DFT results

Compound; Symmetry; Method; Result
K2Pb2O3; I213; r2SCAN; "single-crystal elastic constant C11 43.4 GPa; single-crystal elastic constant C12 15.0 GPa; single-crystal elastic constant C44 16.2 GPa"
CrTiSe4; P2/m; r²SCAN+rVV10; "single-crystal elastic constant C11 98.8 GPa; single-crystal elastic constant C12 22.2 GPa; single-crystal elastic constant C13 23.9 GPa; single-crystal elastic constant C22 109 GPa; single-crystal elastic constant C23 22.1 GPa; single-crystal elastic constant C33 33.6 GPa"
YMgCu; C2/m; r2SCAN; single-crystal elastic constant C46 2.5 GPa
Ag2CdP2S6; C2/c; r²SCAN+rVV10; "single-crystal elastic constant C44 5.7 GPa; single-crystal elastic constant C55 8.2 GPa; single-crystal elastic constant C66 27.1 GPa; single-crystal elastic constant C15 -0.8 GPa; single-crystal elastic constant C25 -0.4 GPa; single-crystal elastic constant C35 1.5 GPa"
Cs3RuO3; Cmcm; r²SCAN+rVV10; "single-crystal elastic constant C11 49.1 GPa; single-crystal elastic constant C12 21.3 GPa; single-crystal elastic constant C13 16.5 GPa; single-crystal elastic constant C22 60.2 GPa; single-crystal elastic constant C23 20.0 GPa; single-crystal elastic constant C33 63.6 GPa"
RuW2Te4; P1; r²SCAN+rVV10; "single-crystal elastic constant C45 1.0 GPa; single-crystal elastic constant C46 1.2 GPa; single-crystal elastic constant C56 0.1 GPa"
Y2CuGe4O12; P-1; r2SCAN; "single-crystal elastic constant C11 133 GPa; single-crystal elastic constant C12 75.1 GPa; single-crystal elastic constant C13 85.0 GPa; single-crystal elastic constant C22 174 GPa; single-crystal elastic constant C23 84.4 GPa; single-crystal elastic constant C33 196 GPa"
YAg3Se3; R-3; r2SCAN; single-crystal elastic constant C15 5.8 GPa